Simulation summary

r2SCAN gives TiTa2Se4 [C2/m] a formation energy of -1.02 eV atom⁻¹.

HSE06 predicts that cubic Ge1 Hf1 O3 [Pm-3m] (remark: doubtful: two programs disagree under PBEsol) has a formation energy of -2.19 eV atom⁻¹.

r2SCAN gives a random solid solution of LaY$_{0.25}$Pd$_{0.75}$O$_3$ [Pnma] a formation energy of -2.54 eV atom⁻¹.

OFR2 gives rhombohedral Ba1 Ir2 Ni1 [R3m] a formation energy of -0.16 eV atom⁻¹.

r2SCAN predicts that monoclinic Ir2 Ni6 V1 [C2/m] has a formation energy of -0.14 eV atom⁻¹.

r2SCAN+rVV10 predicts that monoclinic K2 Pb2 S6 U1 [C2/m] has a formation energy of -1.20 eV atom⁻¹.

PET-MAD-S 1.6 (machine-learned potential) gives orthorhombic N3 Sc1 W1 [Pmc2$_1$] a formation energy of -1.09 eV atom⁻¹.

PBEsol gives CdHg2ZnTe2S2 [Amm2] a formation energy of -0.31 eV atom⁻¹.

r2SCAN+rVV10 predicts that hexagonal Mn1 Na6 Se4 [P6$_3$mc] has a formation energy of -1.22 eV atom⁻¹.

r2SCAN+rVV10 gives tetragonal ordered In$_{0.5}$Ga$_{0.375}$Al$_{0.125}$P [P-4m2] (remark: doubtful: it includes the strain energy of another functional's geometry) a formation energy of -0.43 eV atom⁻¹.

MACE-MPA-0 (machine-learned potential) gives orthorhombic Ga1 In1 Pd4 Sc1 Zn1 [Immm] (remark: doubtful: it relaxed to a cell whose proportions differ from the given one's by over 8%) a formation energy of -0.66 eV atom⁻¹.

LDA gives CsInBr3 [R-3] (remark: doubtful: it includes the strain energy of another functional's geometry) a formation energy of -1.48 eV atom⁻¹.

r2SCAN+U gives bonaccordite (Ni$_2$FeO$_2$(BO$_3$)) a formation energy of -1.80 eV atom⁻¹.

LDA predicts that Ga2TaNbO8 [Cm] (remark: doubtful: it includes the strain energy of another functional's geometry) has a formation energy of -2.73 eV atom⁻¹.

r2SCAN+U gives Ni2Ge3O8 [C2/m] a formation energy of -1.66 eV atom⁻¹.

BLYP gives RuCo2IrRh2Al6 [Pmm2] (remark: doubtful: it includes the strain energy of another functional's geometry) a formation energy of -0.81 eV atom⁻¹.